With r2SCAN+D4, we obtain for BiSb (space group R3m, #160) a volume of the unit cell (hexagonal axes, 6 atoms) of 200.6 Å³.